crystal & space group & method & result \\
\hline
tetragonal N11 P6 Rb3 & P4bm, No. 100 & GGA-PBEsol & unit cell volume (40 atoms) 485.2 Å³; volume per atom 12.13 Å³ \\
K3Se5 & P1 & r²SCAN & unit cell volume 532.6 Å³; number of formula units Z 2 \\
orthorhombic Mg2 O4 S2 & P222$_1$, No. 17 & r²SCAN+rVV10 & unit cell volume 1111 Å³; number of formula units Z 10 \\
rhombohedral At2 Pb1 & R$\bar{3}$m, No. 166 & r²SCAN+rVV10 & unit cell volume (hexagonal axes) 807.5 Å³; number of formula units Z 6; volume per atom 44.86 Å³ \\
monoclinic Ca1 Fe1 La1 Ni1 O6 & Pc, No. 7 & r²SCAN+U & unit cell volume (Z = 2) 222.4 Å³ \\
HfGeTe & P4/nmm & GGA-PBE & unit cell volume 129.8 Å³; number of formula units Z 2 \\
cubic Cu7 Ti1 & Fm$\bar{3}$m, No. 225 & GGA-PBEsol & unit cell volume 384.9 Å³; number of formula units Z 4 \\
tetragonal Ag1 Pd5 Se1 & P4/mmm, No. 123 & HISS & unit cell volume (Z = 1) 112.7 Å³ \\